## CrRu2 (space group C2/m), (001) surface, 12.0 Å film
PBEsol+DMFT results
electronic heat capacity coefficient: 18.663 mJ/(mol K²)